Simulation summary

[r2SCAN with HSE06 band edges] La2O2(O2) (space group C2/m), O vacancy, chemical potentials from equilibrium with the compound's decomposition products, position 4i, (x, y, z) = (0.15, 0, 0.86) (remark: further charges may be stable): defect formation energy ΔHD,q (q = 0, EF = EV) = 0.28 eV, defect formation energy ΔHD,q (q = -1, EF = EV) = 2.47 eV, defect formation energy ΔHD,q (q = -2, EF = EV) = 4.71 eV
[DFT (PBEsol)] Ti2Fe4AlSiH (space group Pmmm): cell volume per atom = 10.5 A^3/atom
[r2SCAN with HSE06 band edges] ZnBeGe2N4 (space group I-4), C on N's site (remark: further charges may be stable): E_ZPL (electron capture, initial charge 0) = 2.22 eV, dFC (electron capture, initial charge state 0) = 0.59 eV, average phonon energy ⟨ħω⟩ for electron trapping at a defect of charge 0 = 72 meV, lower bound on the HR factor for electron capture at charge 0 = 8.3, classical nonradiative multiphonon (NMP) barrier for electron capture in charge state 0 = 1.12 eV, luminescence peak if a centre of charge 0 captures an electron radiatively = 1.63 eV
[r2SCAN meta-GGA] radium gadolinium copper sulfide RaGdCuS3 (space group Cmcm): splitting between the top valence band and the next same-spin band = 0.06 eV